First-principles data

## MgCdO2 (space group R-3m)
DFT (r2SCAN) results
volume of the conventional unit cell (hexagonal axes): 134.2 Å³
number of atoms in the cell: 12

## Sr2FeCrAsO3 (space group #129)
DFT (r2SCAN) results
cell volume V (16 atoms): 244.2 Å³

## LiZn2GaSe4 (space group I-42m)
DFT (r2SCAN) results
unit-cell volume (16 atoms): 366.9 Å³

## KCuCl3 (space group #12)
r²SCAN+rVV10 results
unit cell volume (Z = 2): 267.9 Å³

## Rb2ZnH4 (space group #139)
PET-MAD-S 1.6 (machine-learned potential) results
unit cell volume: 222.5 Å³
number of atoms in the cell: 14
volume per atom: 15.90 Å³

## CsPd2P2 (space group #63)
DFT-PBEsol results
unit cell volume (20 atoms): 480.2 Å³
volume per atom: 24.01 Å³

## Pt4Cu3Al (space group #139)
EAM (force field) results
remark: doubtful: it relaxed to a cell whose proportions differ from the given one's by over 8%
conventional cell volume (Z = 2): 214.2 Å³

## UIr2Si2 (space group #129)
DFT-PBEsol results
remark: not the ground state
volume of the unit cell (10 atoms): 161.5 Å³
volume per atom: 16.15 Å³